First-principles data

HSE06 hybrid DFT predicts that the (100) surface plane of mercury thallium chloride HgTlCl in P4/nmm (film 8.7 angstroms in thickness) (remark: doubtful: it includes the strain energy of another functional's geometry) has a surface energy of 0.1 J/m2.
HSE06 hybrid DFT gives the (100) surface of BaNiGa3 in I4mm (6.6 Å film) a work function of 3.3 eV.
r2SCAN meta-GGA predicts that the Ga2SrTe2Se2 (011) surface in Cccm has a surface energy of 0.2 J/m2.
r2SCAN meta-GGA predicts that V8Zn2C3N3 in P-3m1 has a states at the Fermi level of 0.38 per eV per atom.
r2SCAN meta-GGA predicts that the (0001) surface plane of Y-Ni-In compound YNiIn in P-62m (terminated by Ni2In3 over Y3Ni and, on the other side, terminated by Y3Ni over Ni2In3) has a mean surface energy of 1.41 J/m² and a mean tensile surface stress averaged over directions of 1.1 N/m.
r2SCAN+U predicts that PuGeF6 in R-3m has a net magnetic moment of 0.0 μB/atom.
r2SCAN+rVV10 with HSE06 band edges gives interstitial Al in InAl2As3 in Cc (in the growth that favours it most) (remark: further charges may be stable) a formation energy with Fermi level at valence band top (charge +3) of 0.66 eV, a formation energy with Fermi level at valence band top (charge +2) of 1.52 eV, a formation energy with Fermi level at valence band top (charge +1) of 2.73 eV and a formation energy with Fermi level at valence band top (charge 0) of 4.75 eV.
HISS+SOC gives ordered NaLi2P0.5Sb0.5 in Pmm2 a calculated smallest direct gap of 1.306 eV, a hole mass (harmonic mean over directions) of 0.412 m_e, a shear modulus (Hill average) of 17.17 GPa, a Young's modulus (Hill average) of 41.85 GPa, a Poisson's ratio (Hill average) of 0.219 and a longitudinal speed of sound in a polycrystal of 4.573 km/s.
r2SCAN+rVV10 gives ErGdH2I4 in P-6m2 (remark: 4f levels left out) a calculated band gap of 2.7 eV.
HSE06 hybrid DFT gives 4H-SiC(0001) covered by SiO2, with chlorine in an interstitial site at the interface (areal density 1.74 × 10¹⁴ cm⁻²) (remark: a nearly equal site gives another shift; an idealized interface; this method failed its lab check) a segregation energy (from the interior of 4H-SiC) of -5.58 eV and a potential step from the dopant (rise of SiO2's bands against SiC's) of -0.09 eV.
r2SCAN meta-GGA gives the manganese palladium telluride Mn3Pd12Te in P4/mmm a sizes of spin moments (with spin-orbit coupling, Mn) of 4.18 μB and a net spin moment (with spin-orbit coupling) of 14.93 μB per formula unit.
r2SCAN+rVV10 gives amorphous Si54Al33Ca13 oxide (remark: a learned potential made the glass; the cells have voids) a harmonic heat capacity (500 K) of 0.963 J/(g K) and a harmonic heat capacity (600 K) of 1.02 J/(g K).
r2SCAN+U+rVV10 shifted to the HSE06 gap predicts that the potassium mercury nickel chloride KHgNiCl6 in C2 has a refractive index at 589 nm (at 13° from a) of 1.69, a refractive index at 589 nm (at 16° from c) of 1.90 and a refractive index at 589 nm (along b) of 2.30.
r2SCAN meta-GGA gives BZT (barium zinc tantalate) (absolute temperature 300 K) a cubic forces at classical thermal displacements percent of harmonic of 14, a four phonon percent of heat carrying phonons scattering of 8 and a tunnelling percent of conductivity of 10.
r2SCAN+SOC predicts that conduction-band electrons in strontium silver fluoride SrAg2F8 in I422 has a Seebeck coefficient at 600 K (doping 1e+18 per cm³) of -799 μV/K, a Seebeck coefficient at 600 K (doping 1e+19 per cm³) of -601 μV/K, a Seebeck coefficient at 600 K (doping 1e+20 per cm³) of -403 μV/K and a Seebeck coefficient at 600 K (doping 1e+21 per cm³) of -206 μV/K.
r2SCAN+rVV10 predicts that Sr3Sc2Bi4 in C2/m has a field gradient Vzz (Sc) of -2.23 ×10²¹ V/m², a field gradient's asymmetry (Sc) of 0.26, a quadrupole coupling size (Sc) of 11.8 MHz and a highest NQR line (Sc) of 2.52 MHz.